Within r²SCAN+rVV10, GdSiZn (space group P-6m2, hexagonal) (face: (0 0 1)) is found to have an E_surf of the energetically most favourable (001) termination of 1.63 J/m^2 and a work function of the most stable (001) termination of 3.60 eV.